First-principles data

Within r2SCAN+rVV10, Mo₂Te₃Se (space group P3m1, #156) is found to have an energy separation between the highest and second-highest valence bands at the VBM k-point of 0.79 eV and a hole effective mass averaged in the layer plane of 1.09 m_0.
Within r2SCAN+rVV10, CsAuIBr₂ (space group I4/mmm, #139) is found to have an energy separation between the highest and second-highest valence bands at the VBM k-point of 0.52 eV, a smallest splitting between the lowest and next conduction bands near the conduction band minimum of 2.34 eV, a smallest energy separation to the next band among states near the valence band maximum of 0.39 eV, a splitting between the spin-up and spin-down conduction band minima of 0.00 eV, an abs(Ev↑ − Ev↓) of 0.00 eV and a max(⟨me*⟩, ⟨mh*⟩) of 0.24 m_0.
MoAsTe2 (space group P-3m1) was studied in r²SCAN, where its energy separation between the highest and second-highest valence bands at the VBM k-point equals 0.34 eV, its smallest splitting between the lowest and next conduction bands near the conduction band minimum equals 0.00 eV, its smallest energy separation to the next band among states near the valence band maximum equals 0.31 eV and its average in-plane hole effective mass (r2SCAN) equals 1.45 m_0.
Within r²SCAN, NaCrGeS₄ (space group Pm, #6) is found to have an energy separation between the highest and second-highest valence bands at the VBM k-point of 0.15 eV, a smallest splitting between the lowest and next conduction bands near the conduction band minimum of 1.15 eV and a smallest energy separation to the next band among states near the valence band maximum of 0.03 eV.
Within r²SCAN, AlGeSe (space group R-3m, #166) is found to have an energy separation between the highest and second-highest valence bands at the VBM k-point of 0.00 eV, a smallest splitting between the lowest and next conduction bands near the conduction band minimum of 0.18 eV, a smallest energy separation to the next band among states near the valence band maximum of 0.00 eV and an average in-plane electron effective mass (r2SCAN) of 0.48 m_0.
Zn2P2Se6 (space group R-3) was studied in r2SCAN+rVV10, where its energy separation between the highest and second-highest valence bands at the VBM k-point equals 0.68 eV, its smallest splitting between the lowest and next conduction bands near the conduction band minimum equals 0.80 eV, its smallest energy separation to the next band among states near the valence band maximum equals 0.39 eV, its splitting between the spin-up and spin-down conduction band minima equals 0.00 eV, its abs(Ev↑ − Ev↓) equals 0.00 eV and its hole effective mass averaged in the layer plane equals 0.46 m_0.
Ag₂IrNbS₄ (space group R3m, #160) was studied in r2SCAN+rVV10, where its energy separation between the highest and second-highest valence bands at the VBM k-point equals 1.03 eV, its smallest splitting between the lowest and next conduction bands near the conduction band minimum equals 1.07 eV, its smallest energy separation to the next band among states near the valence band maximum equals 0.87 eV, its max(⟨me*⟩, ⟨mh*⟩) equals 0.62 m_0 and its electron vs. hole anisotropy contrast equals 17.8.
ZrSn₂SeS₅ (space group P3m1, #156) was studied in r2SCAN+rVV10, where its energy separation between the highest and second-highest valence bands at the VBM k-point equals 0.00 eV, its smallest splitting between the lowest and next conduction bands near the conduction band minimum equals 0.19 eV and its smallest energy separation to the next band among states near the valence band maximum equals 0.00 eV.
Within r²SCAN, B1 PbS is found to have an energy separation between the highest and second-highest valence bands at the VBM k-point of 1.82 eV, a smallest splitting between the lowest and next conduction bands near the conduction band minimum of 1.47 eV and a smallest energy separation to the next band among states near the valence band maximum of 1.73 eV.
SnP₂S₆ (space group R3, #146) was studied in r²SCAN, where its energy separation between the highest and second-highest valence bands at the VBM k-point equals 0.09 eV, its min[E_CB2(k) − E_CB1(k)] for k near the CBM equals 2.25 eV and its smallest energy separation to the next band among states near the valence band maximum equals 0.02 eV.
ZrPI (space group R-3m, #166) was studied in r²SCAN, where its energy separation between the highest and second-highest valence bands at the VBM k-point equals 1.49 eV, its smallest splitting between the lowest and next conduction bands near the conduction band minimum equals 0.00 eV, its smallest energy separation to the next band among states near the valence band maximum equals 1.39 eV and its limited DOS mass of electrons calculated with r2SCAN equals 1.04 m_0.
Within r²SCAN, Tl2Ti4O9 (space group C2/m) is found to have an energy separation between the highest and second-highest valence bands at the VBM k-point of 0.16 eV, a smallest splitting between the lowest and next conduction bands near the conduction band minimum of 0.06 eV, a smallest energy separation to the next band among states near the valence band maximum of 0.08 eV, a splitting between the spin-up and spin-down conduction band minima of 0.00 eV and an abs(Ev↑ − Ev↓) of 0.00 eV.
alpha-Li₂O was studied in r²SCAN, where its energy separation between the highest and second-highest valence bands at the VBM k-point equals 0.00 eV, its smallest energy separation to the next band among states near the valence band maximum equals 0.00 eV, its splitting between the spin-up and spin-down conduction band minima equals 0.00 eV, its abs(Ev↑ − Ev↓) equals 0.00 eV, its max(⟨me*⟩, ⟨mh*⟩) equals 2.18 m_0 and its mean effective mass ratio max(me*, mh*)/min(me*, mh*) equals 4.18.
Within r2SCAN+rVV10, KCuMnSe2 (space group I-4m2) is found to have an energy separation between the highest and second-highest valence bands at the VBM k-point of 0.31 eV, a smallest splitting between the lowest and next conduction bands near the conduction band minimum of 0.25 eV and a smallest energy separation to the next band among states near the valence band maximum of 0.17 eV.